First-principles data

r2SCAN predicts that Ca2CuRuO6 in P21/c (at 300 K) has a lattice thermal conductivity of 4.7 W/(m K), an isotopically pure lattice thermal conductivity of 4.7 W/(m K), a lattice thermal conductivity in 100 nm grains of 3.6 W/(m K), a lattice thermal diffusivity of 1.6 mm²/s, an isochoric heat capacity of 2.99 MJ/(m³ K) and a heat capacity weighted anharmonic linewidth percent of frequency of 2.6.

r2SCAN predicts that monoclinic La2N2S in C2/c, monoclinic (at 300 K) has a lattice thermal conductivity (a) of 3.1 W/(m K), a lattice thermal conductivity (b) of 3.4 W/(m K) and a lattice thermal conductivity (c) of 3.5 W/(m K).